We ran PET-OMAD-S (machine-learned potential) on Pt₃AgMgSi in R3m, no. 160 and found that its volume of the unit cell (hexagonal axes) is 283.9 Å³ and its number of formula units Z is 3.
We ran DFT (PBEsol) on SnRbCsCl₆ in F4̄3m, no. 216 and found that its cell volume V is 1069 Å³ and its number of formula units Z is 4.
We ran HSE06 hybrid DFT on InScCu₂S₄ in P222₁, no. 17 and found that its cell volume V (Z = 2) is 342.0 Å³ and its volume per atom is 21.38 Å³.
When Cu₈CaBa in P6/mmm, no. 191 is calculated with r2SCAN meta-GGA, the volume of the conventional unit cell is 187.4 Å³, the number of formula units Z is 1 and the volume per atom is 18.74 Å³.
We ran PET-OMAD-S (machine-learned potential) on ordered InP₀.₆As₀.₄ in R3m, no. 160 and found that its volume of the unit cell (hexagonal axes, 30 atoms) is 795.3 Å³.
When InSbSe₄ in C2/m, no. 12 is calculated with rVV10, the unit cell volume is 325.1 Å³ and the number of atoms in the cell is 12.
We ran MACE-MPA-0 (machine-learned potential) on Mn2FeGa in F-43m and found that its unit cell volume is 196.0 Å³ and its number of formula units Z is 4.
We ran r2SCAN meta-GGA on Au₄Fe₃ in I4/mmm, no. 139 and found that its cell volume (14 atoms) is 215.3 Å³ and its volume per atom is 15.38 Å³.
When Ga₃VZr₄ in I4/mcm, no. 140 is calculated with r2SCAN meta-GGA, the conventional cell volume (32 atoms) is 605.8 Å³.
When TiHf₃S₄Se₄ in Cm, no. 8 is calculated with rVV10, the cell volume is 566.7 Å³ and the number of formula units Z is 2.
We ran HSE06 hybrid DFT on InB₃PSb₃ in Pmm2, no. 25 and found that its volume of the conventional unit cell (8 atoms) is 163.8 Å³.
We ran PET-OMAD-S (machine-learned potential) on TiSnSb in Fddd and found that its unit cell volume (48 atoms) is 1015 Å³.
We ran PET-MAD-S 1.6 (machine-learned potential) on Au₂CaSr in Fm3̄m, no. 225 and found that its unit cell volume is 411.1 Å³ and its number of formula units Z is 4.
When VCaNa₂Cl₆ in R3, no. 146 is calculated with r²SCAN+U, the unit cell volume (hexagonal axes, 30 atoms) is 726.9 Å³.
We ran DFT (PBEsol) on Y3BiO6 in Ia-3 and found that its unit cell volume is 1217 Å³ and its number of formula units Z is 8.
When Al₃Ru₄Ti in P4/mmm, no. 123 is calculated with PET-OMat-S (machine-learned potential), the cell volume (8 atoms) is 110.8 Å³ and the volume per atom is 13.85 Å³.
We ran HSE06 hybrid DFT on Ga₂AlInAsSb₃ in Pm, no. 6 and found that its unit-cell volume is 231.0 Å³, its number of formula units Z is 1 and its volume per atom is 28.87 Å³.
We ran MACE-MPA-0 (machine-learned potential) on Zn₇CdSe₂Te₆ in Pmm2, no. 25 and found that its unit cell volume (16 atoms) is 465.4 Å³.
We ran r2SCAN meta-GGA on TiCu₂K₂Se₄ in P4₂/mcm, no. 132 and found that its cell volume V is 441.7 Å³ and its number of atoms in the cell is 18.
We ran PET-OMat-S (machine-learned potential) on Zr2SeS in Ama2 and found that its volume of the unit cell is 623.8 Å³, its number of formula units Z is 8 and its volume per atom is 19.50 Å³.
When Al₅Co₆Ta in Cmmm, no. 65 is calculated with EAM (force field), the unit cell volume is 322.5 Å³ and the number of atoms in the cell is 24.
When Rb₃O₄F in I4/mmm, no. 139 is calculated with r2SCAN meta-GGA, the unit cell volume (Z = 2) is 323.7 Å³.
When MoTlRbO₄ in P2₁/m, no. 11 is calculated with r2SCAN meta-GGA, the volume of the conventional unit cell (Z = 2) is 284.1 Å³.
We ran rev-vdW-DF2 on SnS (tin(II) sulfide) in P4/nmm, no. 129 and found that its volume of the unit cell (4 atoms) is 101.2 Å³ and its volume per atom is 25.31 Å³.